{"formula": "Ga5P2As2Sb", "sg": "C2, #5", "xc": "PBEsol+D3(BJ)", "hole mass (harmonic mean over directions) [m_e]": 0.136}
{"formula": "radium magnesium fluoride (Ra2MgF6)", "sg": "I4/mmm, #139", "xc": "r2SCAN", "remark": "doubtful", "hole mass (harmonic mean over directions) [m_e]": 3.393}
{"formula": "Ga2Al2NP3", "sg": "P3m1, #156", "xc": "r2SCAN", "hole mass (harmonic mean over directions) [m_e]": 0.344}
{"formula": "indium gallium aluminum phosphide (InGaAl4P6)", "sg": "P1, #1", "xc": "r2SCAN", "hole mass (harmonic mean over directions) [m_e]": 0.326, "shear modulus (Hill average) [GPa]": 49.45, "Young's modulus (Hill average) [GPa]": 124.6, "energy of mixing from InAl2P3 and GaAl2P3 in the Cc structure [meV/atom]": 5.221, "Poisson's ratio (Hill average)": 0.260, "Vickers hardness (empirical estimate) [GPa]": 7.467}
{"formula": "RhC6N6H3", "sg": "P-31m, #162", "case": "(0001)-plane biaxial strain: -2.4%", "xc": "rVV10", "remark": "doubtful", "hole mass (harmonic mean over directions) [m_e]": 2.966}
{"formula": "monoclinic ZnWO4", "case": "cell parameters taken from MnWO4", "xc": "SCAN", "remark": "doubtful", "hole mass (harmonic mean over directions) [m_e]": 1.714}
{"formula": "orthorhombic-I ZrO2", "sg": "Pbca", "case": "+1.6% biaxial strain in the (001) plane", "xc": "r2SCAN", "hole mass (harmonic mean over directions) [m_e]": 1.799, "mean in-plane stress, positive in tension [GPa]": 6.382}
{"formula": "HgMg3S2Te2", "sg": "R3m, #160", "xc": "optB88-vdW", "remark": "doubtful: the gap is so narrow that the bands may be inverted", "hole mass (harmonic mean over directions) [m_e]": 0.164}
{"formula": "indium gallium aluminum nitride (InGa4Al3N8)", "sg": "R3m, #160", "xc": "PBEsol", "hole mass (harmonic mean over directions) [m_e]": 0.621, "shear modulus (Hill average) [GPa]": 97.64, "Young's modulus (Hill average) [GPa]": 248.7, "elastic constant C11 [GPa]": 341.7, "elastic constant C12 [GPa]": 113.3}
{"formula": "K2CdGeCl6", "sg": "R3, #146", "xc": "r²SCAN+SOC", "hole mass (harmonic mean over directions) [m_e]": 0.797}
{"formula": "Lu2C3N6", "sg": "C2/m, #12", "xc": "AM05", "remark": "doubtful", "hole mass (harmonic mean over directions) [m_e]": 1.387}
{"formula": "trigonal Se", "sg": "P3121", "xc": "SCAN+rVV10", "remark": "doubtful: it relaxed to a cell whose proportions differ from the given one's by over 8%", "hole mass (harmonic mean over directions) [m_e]": 0.392, "median energy of the optical transitions [eV]": 3.406, "expt.": "hole mass = 1.4 m_e (trigonal, density-of-states)"}
{"formula": "potassium rubidium scandium iodide (K2RbScI6)", "sg": "R3, #146", "xc": "r2SCAN", "remark": "doubtful", "hole mass (harmonic mean over directions) [m_e]": 7.745}
{"formula": "Cs3La3Te5S", "sg": "Cm, #8", "xc": "vdW-DF", "hole mass (harmonic mean over directions) [m_e]": 0.824}
{"formula": "α-Mg2C3", "case": "under 3 GPa", "xc": "PBEsol", "remark": "doubtful", "hole mass (harmonic mean over directions) [m_e]": 1.257}
{"formula": "Rb2HgSe", "sg": "Fm-3m", "xc": "PBEsol", "hole mass (harmonic mean over directions) [m_e]": 0.696, "shear modulus (Hill average) [GPa]": 10.05, "Young's modulus (Hill average) [GPa]": 25.44, "elastic constant C11 [GPa]": 26.81, "elastic constant C12 [GPa]": 13.64}